Sr₂FeInO₅ in Cmc2₁ | r2SCAN+U | ⟨q_Bader⟩(Sr): 1.59 e | ⟨q_Bader⟩(Fe): 1.76 e | ⟨q_Bader⟩(In): 1.87 e | ⟨q_Bader⟩(O): -1.36 e
Ba4Ga4SnSe12 in P-421c | vdW-DF-cx | formation enthalpy: -1.20 eV/atom
wurtzite aluminum nitride in P6₃mc, Li–Mg defect pair (Li_{Al}–Mg_{Al}) | HSE (remark: shallow levels aren't counted) | maximum stable defect charge q: 1 e | lowest stable charge state q_min: -3 e
C₄H₁₂Sb₁₀S₈ in P1̄, pressure: 2 GPa | N12 | conduction-band effective mass: 0.74 mₑ
Pd2AgZn3 in P4/mmm | r²SCAN | theoretical band gap Eg: 0.00 eV
Ca5P3H in P63/mcm | r²SCAN | electron effective mass in the ab plane: 1.9 mₑ | c-axis electron effective mass: 0.65 mₑ
NbNi₆Al in P6̄m2 | r²SCAN | reflectance (λ = 450 nm): 60 % | reflectance (λ = 550 nm): 61 % | reflectance (λ = 633 nm): 64 % | reflectance (λ = 650 nm): 64 %
Nb5As3 in Pnma | r²SCAN | (ρλ)_max (worst transport axis): 40.1 ×10⁻¹⁶ Ω m²